Calculations on Mo3Rh (space group Pm-3n) with GGA-PBEsol yield a unit cell volume of 119.7 Å³, a number of atoms in the cell of 8 and a volume per atom of 14.96 Å³.